* SnCuNi2 (space group I4/mmm, #139): HSE06 hybrid DFT (remark: doubtful: it includes the strain energy of another functional's geometry) energy of formation -0.17 eV/atom
* GaInN2 (space group I-42d, #122): r2SCAN meta-GGA energy of formation -0.34 eV/atom
* Fe2ZnBa3O9 (space group P-3m1, #164): r2SCAN+U energy of formation -2.05 eV/atom
* V3Mn3Ag2O12 (space group C2/c, #15): r2SCAN meta-GGA energy of formation -2.08 eV/atom